DFT results

hexagonal ZnBaOTe [P6$_3$mc, no. 186] was studied in r2SCAN+rVV10, where its phonon free energy at 50 K equals 31 meV per atom, its phonon free energy at 100 K equals 26 meV per atom, its phonon free energy at 200 K equals 3 meV per atom, its phonon free energy at 298 K equals -30 meV per atom, its phonon free energy at 600 K equals -175 meV per atom and its phonon free energy at 1000 K equals -426 meV per atom.
Within r²SCAN, CaBiO3 [R3] is found to have a phonon free energy at 50 K of 54 meV per atom, a phonon free energy at 100 K of 52 meV per atom, a phonon free energy at 200 K of 40 meV per atom, a phonon free energy at 298 K of 20 meV per atom, a phonon free energy at 600 K of -80 meV per atom and a phonon free energy at 1000 K of -270 meV per atom.
Within r²SCAN, orthorhombic VBiSr$_2$O$_6$ [Cmc2$_1$, no. 36] is found to have a phonon free energy at 50 K of 59 meV per atom, a phonon free energy at 100 K of 56 meV per atom, a phonon free energy at 200 K of 43 meV per atom, a phonon free energy at 298 K of 21 meV per atom, a phonon free energy at 600 K of -82 meV per atom and a phonon free energy at 1000 K of -275 meV per atom.
orthorhombic AlPtPr [Pnma, no. 62] was studied in r²SCAN, where its phonon free energy at 50 K equals 26 meV per atom, its phonon free energy at 100 K equals 20 meV per atom, its phonon free energy at 200 K equals -4 meV per atom, its phonon free energy at 298 K equals -38 meV per atom, its phonon free energy at 600 K equals -189 meV per atom and its phonon free energy at 1000 K equals -448 meV per atom.